Calculated properties

Crystal & Symmetry & Method & Remark & Result \\
\hline
Ta₆Al₇ & No. 166 & r2SCAN & - & cell volume V (hexagonal axes, 39 atoms) 626.4 Å³ \\
Sc₂InN₃ & No. 71 & PET-OMat-S (machine-learned potential) & - & cell volume V 144.3 Å³; number of atoms in the cell 12 \\
CoRu₃Si₈ & No. 166 & PBE & - & cell volume V (hexagonal axes) 522.9 Å³; number of atoms in the cell 36; volume per atom 14.53 Å³ \\
Ca₂N₂S & No. 15 & r2SCAN & - & cell volume V 349.7 Å³; number of atoms in the cell 20 \\
NaLiAu₂Ge₂ & No. 44 & r2SCAN & - & cell volume V (12 atoms) 228.1 Å³ \\
Na₂BiO₃ & No. 15 & r2SCAN & - & cell volume V 319.7 Å³; number of formula units Z 4; volume per atom 13.32 Å³ \\
zinc germanate & No. 121 & PET-OMat-S (machine-learned potential) & - & cell volume V (Z = 2) 191.6 Å³ \\
Cs₃Ag₂Cl₅ & No. 123 & LDA & - & cell volume V (Z = 1) 251.0 Å³; volume per atom 25.10 Å³ \\
Ca₂MnFe₂O₈ & No. 5 & r2SCAN & - & cell volume V (26 atoms) 301.1 Å³ \\
La2Au6Zn & P-3m1 & PET-MAD-S 1.6 (machine-learned potential) & - & cell volume V 194.4 Å³; number of formula units Z 1; volume per atom 21.60 Å³ \\
A15 V3Pt & Pm-3n & PET-OMat-S (machine-learned potential) & - & cell volume V 111.4 Å³; number of formula units Z 2; volume per atom 13.92 Å³ \\
HfZr₂N₄ & No. 63 & HSE06 & - & cell volume V (Z = 4) 337.1 Å³ \\
Ni₅Co₄Pd & No. 83 & MACE-MPA-0 (machine-learned potential) & - & cell volume V 115.9 Å³; number of formula units Z 1; volume per atom 11.59 Å³ \\
CoMo & Pm-3m & HSE06 & not the ground state & cell volume V 26.99 Å³; number of atoms in the cell 2; volume per atom 13.50 Å³ \\
SrInClBr₂ & No. 11 & vdW-DF3-opt1 & - & cell volume V (Z = 2) 323.5 Å³ \\
Bi2Zr9N6 & P-31m & r2SCAN & - & cell volume V 278.1 Å³; number of formula units Z 1 \\
eta-Cu₂In & No. 194 & AM05 & - & cell volume V 88.26 Å³; number of atoms in the cell 6 \\
Ga₃AlSb₃As & No. 38 & LDA & - & cell volume V (16 atoms) 428.4 Å³ \\
LiH₂N & No. 138 & optB88-vdW & - & cell volume V (16 atoms) 116.0 Å³ \\
BST50 & No. 123 & PBEsol & - & cell volume V (10 atoms) 121.9 Å³ \\
V₃WC₄ & No. 123 & GFN1-xTB (tight binding) & - & cell volume V (8 atoms) 71.01 Å³ \\
Ti₃TaNb₂Ge₄ & No. 38 & PET-OMat-S (machine-learned potential) & - & cell volume V 330.5 Å³; number of atoms in the cell 20 \\
Hf₂TaZr₃GaBi₂ & No. 38 & AM05 & - & cell volume V 382.8 Å³; number of atoms in the cell 18 \\
BiCdO₂Cl & No. 99 & r2SCAN+rVV10 & - & cell volume V (5 atoms) 100.1 Å³; volume per atom 20.02 Å³ \\
strontium zirconate & No. 167 & rigid-ion Morse (force field) & - & cell volume V (hexagonal axes) 423.5 Å³; number of atoms in the cell 30 \\
Y₂PtIn & No. 123 & PBEsol & - & cell volume V (4 atoms) 92.22 Å³ \\
VZn8 & I4/mmm & r2SCAN+rVV10 & - & cell volume V (18 atoms) 249.7 Å³ \\
IrPtNi₂Si₄ & No. 6 & PBE & - & cell volume V 109.5 Å³; number of formula units Z 1 \\
HgZn₂S₂Te & No. 156 & PET-OMAD-S (machine-learned potential) & - & cell volume V (6 atoms) 144.4 Å³ \\
Ca4SnTe5 & I4/mmm & PET-MAD-S 1.6 (machine-learned potential) & - & cell volume V 650.2 Å³; number of atoms in the cell 20 \\
SrNi₃P₃ & No. 223 & r2SCAN & - & cell volume V 234.9 Å³; number of atoms in the cell 14 \\
potassium tetrafluorocuprate(II) & No. 139 & r2SCAN & - & cell volume V (Z = 2) 213.5 Å³ \\